Calculated properties

We ran r²SCAN+rVV10 on C14H11N3S2 [P-1] and found that its number of electrons in occupied 2p states per C atom is 2.6, its carbon 2p band centre (filled states only, valence band top at zero) is -5.55 eV, its number of electrons in occupied 1s states per H atom is 0.6, its hydrogen 1s band centre (filled states only, valence band top at zero) is -6.25 eV, its number of electrons in occupied 2p states per N atom is 3.3 and its nitrogen 2p band centre (filled states only, valence band top at zero) is -4.87 eV.

We ran r²SCAN+rVV10 on KLiPaTe3 [Cmcm] and found that its average electron effective mass is 5.90 m0.

When the point defect Se_{i} in ordered Mg0.5Zn0.5Se [Cm] (optimal growth conditions for forming the defect) is calculated with r²SCAN+rVV10 with HSE06 band edges, the formation energy E_f of the defect with charge +3 for a Fermi level at the top of the valence band is 1.61 eV, the formation energy E_f of the defect with charge +2 for a Fermi level at the top of the valence band is 1.20 eV, the formation energy E_f of the defect with charge +1 for a Fermi level at the top of the valence band is 1.40 eV, the formation energy E_f of the defect with charge 0 for a Fermi level at the top of the valence band is 1.70 eV, the formation energy E_f of the defect with charge -1 for a Fermi level at the top of the valence band is 4.64 eV and the formation energy E_f of the defect with charge -2 for a Fermi level at the top of the valence band is 7.29 eV.

When Hf3In [Pm-3m] is calculated with r²SCAN, the average partial charge on hafnium by Bader partitioning is 0.43 e and the average partial charge on indium by Bader partitioning is -1.28 e.

When Ag4SnTe5 [I4/m] is calculated with HSE06, the computed band-gap energy is 0.00 eV.

When Pd2GeO6 [C2/m] is calculated with r²SCAN+rVV10 and r²SCAN, the effective LO phonon energy ħω_LO is 70 meV.

When the (010) surface plane of La2PtCu [Pmc2_1] (top layer LaCu, then LaPt) is calculated with r²SCAN, the surface energy σ is 1.00 J/m2.

When the point defect Sn_{Tl} (8-fold site) in shandite-type Pd3Tl2S2 (1-in-8 replacement) is calculated with AM05, the near-Fermi-level density of states (DOS, window half-width ≈ 0.4 eV) is 0.532 states/eV per atom.

We ran MS0 on the (110) surface plane of Fr4HfTe4 [I-42m] (slab thickness = 5.5 Å) and found that its surface ionization potential (IP) is 3.78 eV.

When CaZn2P2(0001) [P-3m1] with a MgBr2(0001) [P-3m1] overlayer is calculated with r²SCAN+rVV10, the ideal work of separation (W_sep) is 0.286 J/m2, the d_min (film–substrate) is 3.04 Å and the interface dipole (ID) is -0.905 eV.

We ran r²SCAN on MgCdPdF6 [P-31c] and found that its energy above hull (E_hull) is 42 meV/atom, its cohesive energy is 3.89 eV atom⁻¹ and its density is 5.00 g/cm³.

We ran r²SCAN with spin–orbit coupling on conduction electrons in double perovskite Ba2InNbO6 and found that its thermoelectric power (TEP) at room temperature with doping of 1e+18 per cubic centimetre is -732 μV/K, its thermoelectric power (TEP) at room temperature with doping of 1e+19 per cubic centimetre is -534 μV/K, its thermoelectric power (TEP) at room temperature with doping of 1e+20 per cubic centimetre is -338 μV/K and its thermoelectric power (TEP) at room temperature with doping of 1e+21 per cubic centimetre is -156 μV/K.

When CaHAsO4·2H2O [Cc] is calculated with r²SCAN and r²SCAN+rVV10, the largest linear electro-optic coefficient is 1.53 pm/V, the (n³r)_max is 6.34 pm/V and the largest electro-optic n³r normalised to the permittivity along the field is 1.03 pm/V.

When the point defect Te_{Se} in Mg2Cd2Te3Se [C2] is calculated with DD-RSH-CAM (remark: further charges may be stable), the transition level ε(0/+2) measured from the VBM is 0.07 eV and the transition level ε(0/+2) measured down from the CBM is 2.81 eV.

When ZrPt2Au [I-4m2] is calculated with r²SCAN, the worst-axis ρ_0λ is 18.7 ×10⁻¹⁶ Ω m².

We ran r²SCAN on LiSn2F5 [Cc] and found that its r2SCAN gap without SOC is 3.57 eV.